First-principles data

Sn3Ga2In3 (P-1)
functional: r2SCAN
number of 4p electrons per gallium atom in filled states: 1.9
DOS-weighted average of E − E_F over occupied Ga 4p states: -4.00 eV
number of 5s electrons per tin atom in filled states: 1.5
DOS-weighted average of E − E_F over occupied Sn 5s states: -6.73 eV
number of 5p electrons per tin atom in filled states: 2.4
DOS-weighted average of E − E_F over occupied Sn 5p states: -2.99 eV

LaZn3Al (I4mm), -1.6% uniaxial strain along [110]
functional: r2SCAN
D(E) averaged from about 0.2 eV below to about 0.2 eV above E_F: 0.397 states/eV per atom
E_strain: 1.861 meV per atom
uniaxial tensile stress (negative in compression): -1.776 GPa

Nb28.57O71.43 glass, substitutional sulfur on the oxygen site, site average, Fermi energy at the valence band edge, μ from orthorhombic solid S8 and O2 molecules
functional: r2SCAN
remark: the same calculation in HSE06 failed its lab check; a learned potential made the glass
formation energy of the defect with charge +2: -0.64 eV
formation energy of the defect with charge +1: 1.84 eV
formation energy of the defect with charge 0: 3.09 eV
formation energy of the defect with charge -1: 6.24 eV

tungsten hemicarbide (P-31m)
functional: r2SCAN
cell volume per atom: 12.5 Å³/atom

Pt2HfSe5Te (Cm)
functional: r2SCAN+rVV10
cell volume per atom: 24.4 Å³/atom

Rh4Sc4Y5 (101) surface (I4/m), slab thickness = 11.8 Å
functional: HSE06
calculated bandgap energy: 0.00 eV

wurtzite CuCl (P63mc)
functional: r2SCAN
density: 4.28 g/cm³
E_hull (compound itself excluded from the hull): 53 meV per atom
energy of cohesion: 3.15 eV/atom
expt.: CuCl (F-43m): cohesive energy = 143 kcal/mol (four-coordinate structure); CuCl (γ, zincblende, F-43m): density = 4.14 g/cm³

RuCo2MgC (P4/mmm)
functional: r2SCAN
cell volume per atom: 11.7 Å³/atom

ordered Ag3In0.2Ga0.8 (P4/mmm)
functional: r2SCAN
number of 4s electrons per gallium atom in filled states: 1.5
DOS-weighted average of E − E_F over occupied Ga 4s states: -6.36 eV
number of 4p electrons per gallium atom in filled states: 2.5
DOS-weighted average of E − E_F over occupied Ga 4p states: -3.35 eV

RuTl2Br2F4 (P-1)
functional: r2SCAN shifted to the HSE06 gap
static refractive index n(0): 2.02
high-frequency relative permittivity: 4.09
index of refraction at 589 nm: 1.89
birefringence in the long-wavelength limit: 0.235
birefringence at 589 nm: 0.654
direct absorption onset at α = 1 μm⁻¹: 1.74 eV

AgBaSbSe3 (C2/c)
functional: r2SCAN+rVV10
electron band mass: 0.68 mₑ

Ag2NiY3 (P4/mmm)
functional: PBEsol
incompressibility: 81 GPa

V5CuO12 (C2)
functional: r2SCAN+U
depth of the opposite-spin VBM below the overall VBM: 0.17 eV
CBM offset between the two spin channels: 0.48 eV

SnAl2S (I-42d)
functional: HSE06
electron band mass: 0.32 mₑ

ScCuS2 (P3m1), hole carriers
functional: HSE06+SOC
thermoelectric power at 900 K and a carrier density of 1e+18 cm⁻³: 717 μV/K
thermoelectric power at 900 K and a carrier density of 1e+19 cm⁻³: 519 μV/K
thermoelectric power at 900 K and a carrier density of 1e+20 cm⁻³: 322 μV/K
thermoelectric power at 900 K and a carrier density of 1e+21 cm⁻³: 140 μV/K

Ge4SiC (P3m1), at 5 GPa
functional: HSE06
D(E) averaged from about 0.2 eV below to about 0.2 eV above E_F: 0.090 states/eV per atom

UTl2NaS4 (P2/m)
functional: r2SCAN+rVV10
energy above the convex hull: 13 meV per atom
energy of cohesion: 4.18 eV/atom
density: 6.48 g/cm³
formation enthalpy with spin-orbit coupling: -1.130 eV/atom

AuPd4Sb (C2/m)
functional: r2SCAN
interband contribution to ε_2 at 3 eV: 9.5
interband contribution to ε_2 at 5 eV: 6.3

In5N2Sb3 (Imm2), under 2 GPa
functional: r2SCAN
cell volume per atom: 22.9 Å³/atom

TaCs3Se4 (Pnma)
functional: r2SCAN+rVV10
energy above the convex hull: 0.0 meV per atom
energy of cohesion: 4.09 eV/atom
density: 4.79 g/cm³
formation enthalpy with spin-orbit coupling: -1.406 eV/atom

Gd2VO8As (I-4m2)
functional: r2SCAN
vibrational free energy at 50 K: 71 meV per atom
vibrational free energy at 100 K: 69 meV per atom
vibrational free energy at 200 K: 59 meV per atom
vibrational free energy at 298 K: 41 meV per atom
vibrational free energy at 600 K: -47 meV per atom
vibrational free energy at 1000 K: -219 meV per atom

IrMg3O6 (R-3)
functional: r2SCAN and HSE06
high-frequency relative permittivity: 5.08
ionic part of the relative permittivity: 10.1
real part of the refractive index: 2.25
refractive index anisotropy (Δn): 0.074
optical reflectivity at photon energies below E_g: 0.149
optical polarizability: 14.9 Å³ per formula unit

ordered Hf0.5Zr0.5O2 (Pc), substitutional scandium on the hafnium site complexed with substitutional yttrium on the hafnium site, ordered alloy
functional: HSE06
remark: shallow levels aren't counted
most negative thermodynamically stable charge state: -2 e

NaCuO (I4/mmm)
functional: r2SCAN
static dielectric constant: 6.4